Compound; Symmetry; System; Functional; Result
Sb4S5Cl2; #62; -; r2SCAN+rVV10; theoretical band-gap energy 1.89 eV
CaMoB4; #191; -; r²SCAN; formation enthalpy -0.39 eV/atom
VCdBr4; #12; magnetic ordering: 120° spiral; rVV10; net magnetization 0.00 μ_B/atom
Ba2SrO3; #70; -; r²SCAN; constant-volume specific heat (Cv, 298 K) 0.338 kJ/(kg K)